Computed values

Task: estimate the GGA-PBEsol result for intermetallic SrCaAgMg (Cm, #8).
Answer: density of states within about 0.4 eV of the Fermi level 0.762 states/eV per atom, highest zone-centre vibration of the computed cell 212.9 cm⁻¹ and energy relative to the Pm order -1.998 meV/atom

Q: What does HISS give for intermetallic Ru₂Al₃ (I4/mmm, #139)?
A: The density of states within about 0.4 eV of the Fermi level is 0.182 states/eV per atom.

Q: What does vdW-DF2 give for Al at the Sn position (12-fold site) in intermetallic ZrTi₆Sn₄ (C2/m, #12) (sublattice concentration 1/12)?
A: The density of states within about 0.4 eV of the Fermi level is 1.110 states/eV per atom.

Task: estimate the GGA-PBEsol result for a neutral C interstitial in Ba9SrCa2 (P4/mmm) (24-atom cell).
Answer: density of states within about 0.4 eV of the Fermi level 1.449 states/eV per atom